{"compound": "YRh6Si4", "space_group": "P-6m2", "method": "r2SCAN", "cell volume (11 atoms) [Å³]": 158.1}
{"compound": "gadolinium titanium niobate", "space_group": "P21/c", "method": "r2SCAN", "cell volume (Z = 4) [Å³]": 472.0}
{"compound": "B2 W0.5Mo0.5", "method": "revTPSS", "conventional cell volume [Å³]": 31.33, "number of atoms in the cell": 2}
{"compound": "TaW3S7Te", "space_group": "P3m1", "method": "r2SCAN+D3(BJ)", "cell volume (12 atoms) [Å³]": 229.6, "volume per atom [Å³]": 19.13}
{"compound": "V4ON3", "space_group": "Pm-3m", "method": "r2SCAN", "unit-cell volume [Å³]": 69.62, "number of formula units Z": 1}
{"compound": "Cs2HfO3", "space_group": "Cmce", "method": "r2SCAN+rVV10", "unit-cell volume [Å³]": 1146, "number of formula units Z": 8}
{"compound": "Mo4Cu3", "space_group": "Fmmm", "method": "HSE06", "cell volume V [Å³]": 389.9, "number of formula units Z": 4}
{"compound": "FeCo2Ir2ZnGa2", "space_group": "Fmm2", "method": "MACE-MPA-0 (machine-learned potential)", "unit cell volume (64 atoms) [Å³]": 835.9}
{"compound": "1T-titanium diselenide", "method": "r2SCAN+D3(BJ)", "unit cell volume (3 atoms) [Å³]": 65.30}
{"compound": "sulvanite-type Cu3NbTe4", "method": "r2SCAN", "volume of the unit cell (Z = 1) [Å³]": 212.2}
{"compound": "Bi2TeO6", "space_group": "P21/c", "method": "r2SCAN+D4", "unit cell volume (Z = 2) [Å³]": 235.8}
{"compound": "Ca3Cr2Si3O12", "space_group": "Ia-3d", "method": "SCAN", "cell volume (Z = 8) [Å³]": 1717}
{"compound": "CoRu6In", "space_group": "P4/mmm", "method": "r2SCAN", "volume of the unit cell (Z = 1) [Å³]": 112.2}
{"compound": "HfSn2S6", "space_group": "R-3", "method": "optPBE-vdW", "unit cell volume (hexagonal axes, 27 atoms) [Å³]": 653.1}
{"compound": "NaCaScF6", "space_group": "P3", "method": "vdW-DF-cx", "cell volume V (Z = 1) [Å³]": 101.6}
{"compound": "SrCu2O4", "space_group": "P4/mnc", "method": "r2SCAN", "volume of the conventional unit cell (14 atoms) [Å³]": 195.6, "volume per atom [Å³]": 13.97}
{"compound": "ordered Cs0.5Rb0.5Au", "space_group": "Fm-3m", "method": "r2SCAN", "volume of the unit cell [Å³]": 589.9, "number of atoms in the cell": 16}
{"compound": "Zr5Te4", "space_group": "I4/m", "method": "PET-OMAD-S (machine-learned potential)", "volume of the conventional unit cell [Å³]": 439.1, "number of atoms in the cell": 18, "volume per atom [Å³]": 24.39}
{"compound": "Li3AgS2", "space_group": "Ibam", "method": "HSE06", "volume of the conventional unit cell (Z = 4) [Å³]": 414.5, "volume per atom [Å³]": 17.27}
{"compound": "zinc-blende GaSb", "space_group": "F-43m", "method": "r2SCAN", "cell volume V [Å³]": 230.5, "number of atoms in the cell": 8}
{"compound": "nickel", "space_group": "Pm-3n", "method": "r2SCAN", "unit cell volume (8 atoms) [Å³]": 86.00}
{"compound": "Ba2ZnGa2N4", "space_group": "P21/c", "method": "r2SCAN", "cell volume [Å³]": 293.0, "number of formula units Z": 2}
{"compound": "cubic Na3PSe4", "space_group": "I-43m", "method": "LDA", "cell volume [Å³]": 358.4, "number of atoms in the cell": 16}
{"compound": "Li3Ni4SbO8", "space_group": "C2/m", "method": "PBE+U", "unit cell volume (Z = 2) [Å³]": 305.9}
{"compound": "ordered Mg0.25Cd0.75ZrBi", "space_group": "Amm2", "method": "PBEsol", "unit cell volume (24 atoms) [Å³]": 583.2}
{"compound": "BaV2O6·H2O", "space_group": "P212121", "method": "optB88-vdW", "unit cell volume (48 atoms) [Å³]": 651.4}
{"compound": "Ru3CuAl2", "space_group": "P3m1", "method": "LDA", "cell volume V [Å³]": 78.83, "number of atoms in the cell": 6}
{"compound": "Y2FeCu", "space_group": "Amm2", "method": "r2SCAN", "volume of the unit cell (Z = 2) [Å³]": 174.7, "volume per atom [Å³]": 21.84}
{"compound": "FeAlVO4", "space_group": "Imma", "method": "r2SCAN+rVV10", "volume of the unit cell (28 atoms) [Å³]": 279.4, "volume per atom [Å³]": 9.980}
{"compound": "W3B16", "space_group": "P3m1", "method": "PBE", "unit cell volume (Z = 1) [Å³]": 152.8}
{"compound": "HfSiO4", "space_group": "I-4m2", "method": "r2SCAN", "unit cell volume (Z = 2) [Å³]": 134.1, "volume per atom [Å³]": 11.18}
{"compound": "Y2TaS5", "space_group": "R-3m", "method": "r2SCAN+rVV10", "volume of the conventional unit cell (hexagonal axes) [Å³]": 561.8, "number of formula units Z": 3}